half-Heusler YPdBi [F-43m]
functional: r2SCAN+rVV10
volume of the conventional unit cell (Z = 4): 295.0 Å³
volume per atom: 24.58 Å³

Na3LiC4N4 [Pm]
functional: DFT-r2SCAN
volume of the unit cell: 286.3 Å³
number of formula units Z: 1
volume per atom: 23.86 Å³

VO2 [P42nm]
functional: DFT-r2SCAN
unit cell volume: 58.50 Å³
number of atoms in the cell: 6

SrIr2In2 [P4/nmm]
functional: DFT-r2SCAN
volume of the unit cell: 225.7 Å³
number of formula units Z: 2

SrRu2P2 [I4/mmm]
functional: DFT-PBEsol
unit cell volume (Z = 2): 177.5 Å³

CaPdAuP2 [I-4m2]
functional: DFT-PBEsol
volume of the unit cell: 173.1 Å³
number of formula units Z: 2

CsBiF4 [P2_1]
functional: HSE06+D3
conventional cell volume: 241.1 Å³
number of atoms in the cell: 12

NaLiCuPO4 [P6_2]
functional: DFT-HSE06
volume of the conventional unit cell (Z = 3): 316.1 Å³
volume per atom: 13.17 Å³